Simulation summary

According to r2SCAN, barium indium nitride (Ba9In3N2) in #194 has a 5p orbital population per Ba atom (occupied states) of 6.0, a mean energy of the filled barium 5p states measured from the Fermi level of -14.06 eV, a 5s orbital population per In atom (occupied states) of 1.7, a mean energy of the filled indium 5s states measured from the Fermi level of -4.70 eV, a 5p orbital population per In atom (occupied states) of 3.1 and a mean energy of the filled indium 5p states measured from the Fermi level of -0.61 eV. At the r2SCAN level, copper zinc silicide (Cu8Zn2Si) in #12 shows a 3d orbital population per Cu atom (occupied states) of 9.8, a mean energy of the filled copper 3d states measured from the Fermi level of -3.38 eV, a 3d orbital population per Zn atom (occupied states) of 10, a mean energy of the filled zinc 3d states measured from the Fermi level of -7.78 eV, a 3p orbital population per Si atom (occupied states) of 3.5 and a mean energy of the filled silicon 3p states measured from the Fermi level of -4.49 eV. At the r2SCAN level, cerium rhenium nitride (Ce3ReN6) in #36 shows a 2p orbital population per N atom (occupied states) of 3.8 and a mean energy of the filled nitrogen 2p states measured from the Fermi level of -3.65 eV. At the r2SCAN+rVV10 level, potassium barium indium iodide (KBa2InI6) in #146 shows a 3p orbital population per K atom (occupied states) of 6.0, a mean energy of the filled potassium 3p states measured from the valence band edge of -13.32 eV, a 5p orbital population per Ba atom (occupied states) of 6.0, a mean energy of the filled barium 5p states measured from the valence band edge of -12.91 eV, a 5s orbital population per In atom (occupied states) of 2.0 and a mean energy of the filled indium 5s states measured from the valence band edge of -2.43 eV. At the r2SCAN level, intermetallic MnCoRuZn in #216 shows a 3d orbital population per Zn atom (occupied states) of 9.9 and a mean energy of the filled zinc 3d states measured from the Fermi level of -7.03 eV. According to r2SCAN, intermetallic MnPtAuZn in #99 has a 3d orbital population per Mn atom (occupied states) of 5.5, a mean energy of the filled manganese 3d states measured from the Fermi level of -3.58 eV, a 5d orbital population per Pt atom (occupied states) of 9.2, a mean energy of the filled platinum 5d states measured from the Fermi level of -3.85 eV, a 5d orbital population per Au atom (occupied states) of 9.7 and a mean energy of the filled gold 5d states measured from the Fermi level of -5.27 eV. According to r2SCAN, lithium thallium gallium fluoride (LiTl2GaF6) in #225 has a 6s orbital population per Tl atom (occupied states) of 1.8, a mean energy of the filled thallium 6s states measured from the valence band edge of -1.67 eV, a 6p orbital population per Tl atom (occupied states) of 0.4, a mean energy of the filled thallium 6p states measured from the valence band edge of -3.50 eV, a 4s orbital population per Ga atom (occupied states) of 0.4 and a mean energy of the filled gallium 4s states measured from the valence band edge of -6.46 eV. According to r2SCAN, LiSbSeS in #9 has a 5s orbital population per Sb atom (occupied states) of 1.8, a mean energy of the filled antimony 5s states measured from the valence band edge of -8.95 eV, a 5p orbital population per Sb atom (occupied states) of 2.5, a 4p orbital population per Se atom (occupied states) of 4.6, a mean energy of the filled selenium 4p states measured from the valence band edge of -3.20 eV and a 3p orbital population per S atom (occupied states) of 4.9. At the r2SCAN+rVV10 level, yttrium scandium telluride (YScTe3) in #11 shows a 4d orbital population per Y atom (occupied states) of 1.9, a 3d orbital population per Sc atom (occupied states) of 1.7, a 5s orbital population per Te atom (occupied states) of 1.8, a mean energy of the filled tellurium 5s states measured from the valence band edge of -10.68 eV, a 5p orbital population per Te atom (occupied states) of 4.6 and a mean energy of the filled tellurium 5p states measured from the valence band edge of -2.24 eV. At the r2SCAN+rVV10 level, yttrium magnesium indium telluride (Y3MgIn3Te8) in #166 shows a 4d orbital population per Y atom (occupied states) of 1.9, a 5s orbital population per In atom (occupied states) of 1.6, a mean energy of the filled indium 5s states measured from the Fermi level of -3.77 eV, a 5p orbital population per In atom (occupied states) of 1.4, a 5s orbital population per Te atom (occupied states) of 1.7 and a mean energy of the filled tellurium 5s states measured from the Fermi level of -10.89 eV. At the r2SCAN+rVV10 level, yttrium iron boride (Y2FeB) in #160 shows a 4d orbital population per Y atom (occupied states) of 2.0, a mean energy of the filled yttrium 4d states measured from the Fermi level of -1.71 eV, a 3d orbital population per Fe atom (occupied states) of 6.8, a mean energy of the filled iron 3d states measured from the Fermi level of -2.16 eV, a 2p orbital population per B atom (occupied states) of 2.7 and a mean energy of the filled boron 2p states measured from the Fermi level of -2.81 eV. At the r2SCAN level, Sc3Ru3SiP2 in #189 shows a 3d orbital population per Sc atom (occupied states) of 1.9, a mean energy of the filled scandium 3d states measured from the Fermi level of -2.82 eV, a 4d orbital population per Ru atom (occupied states) of 7.5, a mean energy of the filled ruthenium 4d states measured from the Fermi level of -2.66 eV, a 3p orbital population per Si atom (occupied states) of 2.8 and a mean energy of the filled silicon 3p states measured from the Fermi level of -4.20 eV.